First-principles data

Ba5Sr5In2 [C2/m]
functional: r²SCAN
atomic volume: 51.1 Å³ per atom